DFT results

MgCd₃Zn₂S₆ (P3m1) (-1% biaxial strain in the (11-20) plane) was studied in GGA-PBEsol, where its CBM effective mass equals 0.17 mₑ.